## Ag2Ni3Cl8 [C2/m]
r2SCAN+U results
separation of the two highest valence bands in the VBM spin channel: 0.02 eV

## KCuPO4·H2O [No. 14]
r2SCAN results
separation of the two highest valence bands in the VBM spin channel: 0.00 eV

## UAg3Ba2S6 [No. 12]
r2SCAN+rVV10 results
separation of the two highest valence bands in the VBM spin channel: 0.04 eV

## UMgTlBr6 [No. 163]
r2SCAN+U results
separation of the two highest valence bands in the VBM spin channel: 0.00 eV
splitting between the highest spin-up and highest spin-down valence states: 1.78 eV

## UNa2Rb3F9 [No. 164]
r2SCAN+U results
separation of the two highest valence bands in the VBM spin channel: 0.23 eV
splitting between the highest spin-up and highest spin-down valence states: 1.80 eV

## gadolinium titanium oxysulfide [No. 139]
r2SCAN results
separation of the two highest valence bands in the VBM spin channel: 0.00 eV

## OsSr2K3O6 [No. 12]
r2SCAN results
separation of the two highest valence bands in the VBM spin channel: 0.00 eV

## beta-cobalt tetraborate
r2SCAN+U results
separation of the two highest valence bands in the VBM spin channel: 0.00 eV

## C12H16Br2MnN8 [C2/c]
r2SCAN+rVV10 results
separation of the two highest valence bands in the VBM spin channel: 0.00 eV
splitting between the highest spin-up and highest spin-down valence states: 1.60 eV

## TiCr2Ag2S6 [No. 162]
r2SCAN results
separation of the two highest valence bands in the VBM spin channel: 0.00 eV

## GdSrLiS3 [No. 12]
r2SCAN results
separation of the two highest valence bands in the VBM spin channel: 0.08 eV

## VSr2S4 [No. 11]
r2SCAN+rVV10 results
separation of the two highest valence bands in the VBM spin channel: 0.00 eV

## MnCsS2 [No. 15]
r2SCAN+rVV10 results
separation of the two highest valence bands in the VBM spin channel: 0.00 eV

## Eu2SiO3Cl2 [No. 87]
r2SCAN results
separation of the two highest valence bands in the VBM spin channel: 0.00 eV

## C4H6CoN14 [No. 2]
r2SCAN+rVV10 results
separation of the two highest valence bands in the VBM spin channel: 0.04 eV

## U2AgLi3Te6 [No. 12]
r2SCAN+rVV10 results
separation of the two highest valence bands in the VBM spin channel: 0.00 eV